Within MACE-MPA-0 (machine-learned potential), VMnRu2 (space group P4/mmm, #123) is found to have a unit cell volume (Z = 1) of 54.32 Å³. Within PBEsol, Nb4VCo5 (space group P4/mmm) is found to have a unit cell volume of 131.4 Å³, a number of formula units Z of 1 and a volume per atom of 13.14 Å³. Within PBE, YScGaN3 (space group Imm2, #44) is found to have a unit cell volume (12 atoms) of 146.7 Å³. D0a NbPt3 was studied in PBEsol, where its unit cell volume equals 123.0 Å³ and its number of atoms in the cell equals 8.